First-principles data

Crystal  Symmetry  Case  Method  Remark  Calculated bandgap energy [eV]  experiment
Fe4Zn5  I4/mmm  -  r²SCAN  -  0.00  -
Cs2H2Cl3F  Fmm2  -  HSE  -  6.23  -
Sr2Co(SeO3)2Cl2  P21/c  -  HSE  -  4.81  -
RbCuMnTe2  I-4m2  -2.4% uniaxial strain along [001]  PBEsol+SOC  doubtful: the gap is so narrow that the bands may be crossed or inverted  0.09  -
Ag2SeO4  Fddd  (001) surface, 9.4 Å film  HSE  -  2.66  -
BC4KO8  Cmcm  -  HSE  -  5.38  -
Sm3Re2O9  P-1  -  HSE  4f levels left out  1.07  -
Li2Na2S4Ti  I-42m  -  HSE  -  3.74  -
cubic SrTiO3  Pm-3m  +2.4% biaxial strain in the (111) plane, other dimensions held  GW (G₀W₀@r2SCAN)  -  3.25  unstrained SrTiO3 (Pm-3m): band gap 3.2 eV (298 K)
ordered HfFeIrAl0.5Ga0.5  P-4m2  superlattice with a 2 + 2 repeat  HSE  -  1.30  -
ordered Ge0.5Si0.5  Pmma  -  GW (G₀W₀@r2SCAN)  -  1.04  Ge0.5Si0.5 (alloy, amorphous): optical gap 1.45 eV (film, hydrogenated a-Si,Ge:H, about 50 at.% Ge, glow discharge, Tauc plot)
MnO6PaSb  P-31c  -  HSE  -  3.96  -